First-principles data

NaAsS2 (space group P21/c) | full matrix elements in PBEsol, on HSE06's bands | μh from full matrix elements: 17 cm²/(V s)
chalcopyrite magnesium germanium phosphide | full matrix elements in PBEsol, on HSE06's bands | μh from full matrix elements: 310 cm²/(V s)
BeO (space group P42/mnm) | full matrix elements in PBEsol, on HSE06's bands | μh from full matrix elements: 87 cm²/(V s)